First-principles data

Compound, Space group, Method, CV at 50 K [J/(mol K)], CV at 100 K [J/(mol K)], CV at 200 K [J/(mol K)], CV at 298 K [J/(mol K)], CV at 600 K [J/(mol K)], CV at 1000 K [J/(mol K)]
barium iron niobate (Ba2FeNbO6), "Fm3̄m, No. 225", r²SCAN+U, 36, 96, 171, 205, 236, 244